DFT-r2SCAN run on HgZn2PuO6 (P1) finished: energy above hull = 91 meV/atom, cohesive energy = 4.09 eV/atom, density = 7.99 g/cm³, formation energy with spin-orbit coupling = -1.766 eV/atom